Calculated properties

Crystal, Symmetry, Case, Functional, Remark, Result, experiment
HfF2, #139, -, PBEsol, without LO-TO splitting, highest zone-center phonon frequency 473 cm⁻¹, -
PtZrSe2S2, #164, -, HSE06, -, calculated band gap 0.74 eV, -
CuSn5O6, #99, -1.2% isotropic strain within the (001) plane, rev-vdW-DF2, -, strain normal to the (001) plane 1.119 %, -
Sc3NiC4, #71, -, "r²SCAN, from the optical spectrum", -, plasma energy of the free electrons 2.65 eV, -
Li2SnF4, #12, temperature: 300, "PET-MAD, anharmonic (SCPH), static frequency at 300 K (on a structure that the potential relaxed and DFT didn't)", -, static frequency of the lowest optical mode at Γ at 300 K by SCPH in a learned potential 56 cm⁻¹, -
ZrMoN2, #187, -, PBEsol, without LO-TO splitting, highest zone-center phonon frequency 543 cm⁻¹, -
α-GeTe, #160, +2% isotropic strain within the (11-20) plane, PBEsol, -, lowest optical phonon at the zone centre (negative if imaginary) 78.87 cm⁻¹, -
HfTaCo4Al2, #166, -, r²SCAN, -, density 10.17 g/cm³; energy above competing phases 5 meV/atom; cohesive energy 5.57 eV/atom; states at Fermi level 0.34 per eV per atom, -
Ta2O5 (010) surface, #59, 19.5-Å-thick slab, AM05, doubtful: it includes the strain energy of another functional's geometry, surface energy 0.71 J/m², -
RbCdAs, #194, -, r²SCAN+rVV10, -, calculated band gap 0.19 eV, -
Mg2TiO4, #139, -, r²SCAN, -, density 3.77 g/cm³; energy above competing phases 106 meV/atom, Mg2TiO4 (Fd-3m): density = 3.52 g/cm³ (293 K)
Li2TlAlS4, #31, -, r²SCAN+rVV10, -, density 3.63 g/cm³; energy above competing phases -1 meV/atom; cohesive energy 3.82 eV/atom, -